B27 SiTi by MGGAC -> near-Fermi-level density of states (DOS, window half-width ≈ 0.4 eV) 0.359 states/eV per atom
Ia-3 Lu2O3(110) on Pm-3m LaAlO3(110) by r2SCAN+rVV10 -> ideal work of separation 1.85 J/m^2, minimum interfacial distance 2.12 angstrom, interface dipole potential step ΔV -0.83 eV